First-principles data

| formula | space group | system | theory | remark | result |
|---|---|---|---|---|---|
| tetragonal Tl4Cu3F10 | I4/mmm, no. 139 | - | DFT-HSE06 | - | computed gap of one spin 4.55 eV |
| orthorhombic La5RhSn2 | Pbam, no. 55 | - | DFT-r2SCAN | - | field gradient Vzz (Rh) 22.1 ×10²¹ V/m²; field gradient's asymmetry (Rh) 0.07; field gradient Vzz (Sn) 4.89 ×10²¹ V/m²; field gradient's asymmetry (Sn) 0.32 |
| hexagonal Ga2S3 | P61, no. 169 | - | DFT-r2SCAN | - | isochoric specific heat at 298 K 0.469 J/(g K) |
| orthorhombic La6GeN4 | Cmcm, no. 63 | - | DFT-r2SCAN | - | mean Bader basin volume (La) 22.6 Å³; mean Bader basin volume (Ge) 34.2 Å³; mean Bader basin volume (N) 17.0 Å³ |
| cubic YPdZnIn | F-43m, no. 216 | - | DFT-r2SCAN | - | states at the Fermi level 0.37 per eV per atom |
| Sr2GaBr | P21/m | - | r2SCAN+rVV10 | - | mean Bader basin volume (Sr) 22.5 Å³; mean Bader basin volume (Ga) 40.3 Å³; mean Bader basin volume (Br) 40.6 Å³ |
| Sc3ON2 | Immm | - | DFT-r2SCAN | - | bulk modulus 206 GPa |
| tetragonal La2ScIr4Ga3 | P-4m2, no. 115 | - | DFT-r2SCAN | metallic, and in good metals electrons carry most of the heat | bulk over shear modulus 4.01; longitudinal sound speed 3.99 km/s; transverse sound speed 1.73 km/s; mean sound speed 1.95 km/s; Debye temperature 216 K; minimum lattice thermal conductivity 0.57 W/(m K) |
| monoclinic ZrTi3Nb | C2/m, no. 12 | - | DFT-r2SCAN | - | mean Bader charge (Zr) 0.19 e; mean Bader charge (Ti) 0.39 e; mean Bader charge (Nb) -1.35 e |
| Sr2CaPd2Pt7 | R-3m | - | DFT-r2SCAN | - | colour CIELAB (L*) 83; colour CIELAB (a*) -2; colour CIELAB (b*) 6; colour CIELAB (C*) 7 |
| orthorhombic Ag2S | Cmcm, no. 63 | mobile holes (h⁺) | HSE06 + SOC | - | highest power factor over relaxation time (300 K) 33 ×10¹⁰ W/(m K² s); highest power factor over relaxation time (600 K) 79 ×10¹⁰ W/(m K² s); highest power factor over relaxation time (900 K) 110 ×10¹⁰ W/(m K² s) |
| triclinic ZnIn2S2Se2 | P1, no. 1 | - | DFT-PBEsol | - | formation energy -0.6 eV/atom |
| orthorhombic ScRh2Sb2 | Pmmn, no. 59 | - | DFT-r2SCAN | - | volume 20 Å³/atom |
| CuMg2GaSe4 | I-42m | F on Se's site | DFT-HSE06 | - | transition level above valence band (+1/0) 1.60 eV; transition level below conduction band (+1/0) 0.62 eV; transition level above valence band (0/-1) 1.65 eV; transition level below conduction band (0/-1) 0.56 eV |
| tetragonal HfCoGe2 | P4/nmm, no. 129 | - | DFT-r2SCAN | - | formation energy -0.4 eV/atom |
| BaAg5Al2 | Immm | - | DFT-r2SCAN | - | interband ε2 (3 eV) 4.0; interband ε2 (5 eV) 4.8 |
| Cu2Co(AsO4)2 | P-1 | - | r2SCAN+U | - | Neel temperature 30 K; mean field temperature 50 K; Curie Weiss temperature -28 K; magnon bandwidth 29 meV; fastest magnon speed 4.7 km/s; slowest magnon speed 1.2 km/s |
| rhombohedral Ti3Si4C7 | R3m, no. 160 | +2% biaxial strain parallel to (10-10) | DFT-r2SCAN | without LO-TO splitting | highest zone-center phonon 832 cm-1 |
| hexagonal Ti6CoIn2 | P-62m, no. 189 | - | DFT-r2SCAN | - | states at the Fermi level per eV per atom of its element (Ti 3d) 1.31; states at the Fermi level per eV per atom of its element (Co 3d) 0.77; states at the Fermi level per eV per atom of its element (In 5s) 0.017; states at the Fermi level per eV per atom of its element (In 5p) 0.23 |
| Ca3Ag2Zn2Sb4 | P-3m1 | - | DFT-HSE06 | - | computed band gap 0.0 eV |
| La2YTe3 | Immm | - | r2SCAN+rVV10 | - | mean Bader charge (La) 1.45 e; mean Bader charge (Y) 1.69 e; mean Bader charge (Te) -1.53 e |
| tetragonal Fe3ZnAl4 | P4/mmm, no. 123 | - | DFT-r2SCAN | - | quadrupole coupling size (Al) 2.26 MHz; highest NQR line (Al) 0.617 MHz |
| tetragonal La5Si2Bi | I4/mcm, no. 140 | - | DFT-r2SCAN | - | nearest neighbours (Si–Si) 2.64 Å; nearest neighbours (La–Si) 3.13 Å; nearest neighbours (La–Bi) 3.46 Å |
| monoclinic Hf2Se3 | C2/m, no. 12 | - | DFT-HSE06 | - | computed band gap 0.0 eV |
| orthorhombic YPdSi | Pmmn, no. 59 | - | DFT-r2SCAN | - | elastic constant (C44) 51.3 GPa; elastic constant (C55) 73.1 GPa; elastic constant (C66) 53.4 GPa |
| monoclinic ordered W0.5Mo0.5O3 | P21/c, no. 14 | - | r2SCAN+U | - | density 5.82 g/cm³; energy above competing phases 4 meV/atom |
| trigonal MgAl2Si2 | P-3m1, no. 164 | - | r2SCAN + SOC | The undoped crystal's own electrons and holes change the coefficient by 10 μV/K or more up to 10²¹ per cm³ at 300 K, up to 10²¹ at 600 K and up to 10²¹ at 900 K, and the second set's often at heavier doping and lower temperature too. Those values, of which some even have their sign reversed, hang on the overlap, and on giving electrons and holes the same relaxation time. r2SCAN can close a real gap. HSE06 gives these bands no gap | undoped Seebeck coefficient (a, 300 K) -27 μV/K; undoped Seebeck coefficient (a, 600 K) -47 μV/K; undoped Seebeck coefficient (a, 900 K) -61 μV/K; undoped Seebeck coefficient (c, 300 K) 3 μV/K; undoped Seebeck coefficient (c, 600 K) 6 μV/K; undoped Seebeck coefficient (c, 900 K) 5 μV/K |
| orthorhombic C5H5Br2N3 | Pbcn, no. 60 | - | DFT-r2SCAN | - | r2SCAN gap without the coupling 2.90 eV |
| triclinic C30H22Co2N4O10 | P-1, no. 2 | - | r2SCAN+rVV10 | - | shear modulus 14.2 GPa; Young's modulus 37.7 GPa; Poisson ratio 0.32; density 1.96 g/cm³; hydrostatic bulk modulus 20.5 GPa; universal anisotropy index 11 |
| rhombohedral Ba4RuRe2O12 | R-3m, no. 166 | - | r2SCAN + SOC | - | valence spin splitting 0.00 meV; valence spin splitting coefficient α 0.00 eV Å; conduction spin splitting 0.00 meV; conduction spin splitting coefficient α 0.00 eV Å |
| monoclinic Tl4CrBr7 | C2/m, no. 12 | - | DFT-HSE06 | - | sizes of the largest moments within atomic spheres (Cr) 2.91 μB |
| monoclinic Tl3LaY2Te6 | C2/m, no. 12 | - | r2SCAN+rVV10 | - | computed least direct gap with spin-orbit coupling 1.30 eV |